compound; symmetry; theory; unit-cell volume [Å³]; number of atoms in the cell
hexagonal Sr-Pd compound Sr₂Pd; P6̄2m; r2SCAN meta-GGA; 292.1; 9